First-principles data

PBE run on trigonal Ir2Pd2GeSi (No. 156) finished: volume = 15.2 Å^3/atom
r²SCAN run on monoclinic Mn4WN5 (No. 4) finished: net magnetic moment μ = 0.10 Bohr magnetons per atom
r²SCAN run on tetragonal ScVNi2Sn2 (No. 115) finished: density ρ = 7.13 g/cm3, E_coh = 4.54 eV per atom
PBEsol run on tetragonal B2NAs (No. 115) finished: volume = 9.4 Å^3/atom